DFT results

formula  space group  system  functional  result
RhPd₃Sb₂  C2/m, no. 12  -  r2SCAN  L* (CIELAB colour) 83; CIE 1976 a* coordinate 0.00; CIE 1976 b* coordinate 3; CIE 1976 a,b chroma 3
K2NaLuF6  Fm-3m  -  r2SCAN + SOC  valence-band spin splitting 0.00 meV; valence-band linear Rashba/Dresselhaus spin-splitting coefficient 0.00 eV Å; CB spin splitting 0.00 meV; coefficient α of the linear-in-k spin splitting in the conduction band 0.00 eV Å
La₈GaGe₂  C2/m, no. 12  -  r2SCAN  Ga 4p electron count per atom (filled states) 2.1; Ga 4p-band center vs. EF (occupied states) -1.38 eV; Ge 4s electron count per atom (filled states) 1.4; Ge 4s-band center vs. EF (occupied states) -8.08 eV; Ge 4p electron count per atom (filled states) 2.8; Ge 4p-band center vs. EF (occupied states) -2.04 eV
Ba₂CaSn₂O₇  I4/mmm, no. 139  at 10 GPa  PET-OMAD-S (machine-learned potential)  mean atomic volume 13.8 Å3/atom